SnY4Ge2 in I-42d, #122 was studied in r²SCAN, where its principal component of the electric field gradient at the yttrium site equals -2.06 ×10²¹ V/m², its EFG asymmetry parameter η at the Y site equals 0.93, its principal component of the electric field gradient at the tin site equals 7.75 ×10²¹ V/m², its EFG asymmetry parameter η at the Sn site equals 0.00, its principal component of the electric field gradient at the germanium site equals 6.68 ×10²¹ V/m² and its EFG asymmetry parameter η at the Ge site equals 0.49.
Ti4Ni3Pd2 in C2/m was studied in r²SCAN, where its principal component of the electric field gradient at the palladium site equals -6.27 ×10²¹ V/m², its EFG asymmetry parameter η at the Pd site equals 0.88, its absolute value of eQV_zz/h at the palladium nucleus equals 100 MHz and its highest Pd NQR frequency equals 27.0 MHz.